{"compound": "FeCoB", "space_group": "Amm2, no. 38", "method": "LAK", "remark": "doubtful", "unit cell volume (24 atoms) [Å³]": 225.1, "volume per atom [Å³]": 9.377}
{"compound": "ZrCo6Si6", "space_group": "P6/mmm, no. 191", "method": "DFT (LDA)", "unit cell volume (13 atoms) [Å³]": 148.6}